DFT results

Task: estimate the EAM (force field) result for Ta2W2Mo (Fmm2) (remark: without LO-TO splitting).
Answer: highest-frequency Γ mode without LO–TO splitting 238 cm⁻¹

Task: estimate the HSE result for tetragonal AgCuI₂ (P4/nmm, tetragonal).
Answer: calculated min. direct gap 2.32 eV

Q: What does r²SCAN+rVV10 give for the (01-11) surface of LiBaPt2Al2 (P-3m1)?
A: The surface formation energy is 1.0 J m-2.

Task: estimate the r²SCAN result for NaCuZnTe2 (P3m1).
Answer: mass per unit volume 5.24 g/cm³ and crystal binding energy relative to isolated atoms 2.75 eV per atom

Q: What does GGA-PBEsol give for rock-salt sodium iodide (pressurized to 1.5 GPa)?
A: The lattice constant a is 6.241 angstrom, the mass per unit volume is 4.096 g/cm³, the average nearest-neighbour interatomic distance is 3.120 angstrom, the minimum distance from Na to its nearest neighbors is 3.120 angstrom, the longest Na–X distance (X = first-shell neighbor) is 3.120 angstrom and the ΔV/V0 is -6.952 %.
As measured, NaI (Fm-3m) has a density of 3.67 g/cm³ (undoped). As measured, NaI (fcc, Fm-3m) at ambient pressure has a = 6.47 Å (298 K).

Q: What does GGA-PBEsol give for antifluorite potassium sulfide (pressurized to 2 GPa)?
A: The GH is 10.08 GPa, the E_Hill is 27.13 GPa, the elastic stiffness c11 is 44.61 GPa, the elastic stiffness c12 is 21.59 GPa and the elastic stiffness c44 is 9.23 GPa.

Task: estimate the r²SCAN result for cubic YFe₂H₆ (F-43m, cubic).
Answer: mass per unit volume 4.85 g/cm³, energy above the convex hull of competing phases 94 meV/atom and crystal binding energy relative to isolated atoms 3.30 eV per atom

Q: What does r²SCAN give for orthorhombic BaSi (barium monosilicide) (Cmcm, orthorhombic)?
A: The DOS within ~0.2 eV of EF is 0.228 states/eV per atom, the ħω_p (directional average) is 1.653 eV and the (ρλ)_avg over directions is 78.52 10⁻¹⁶ Ω m².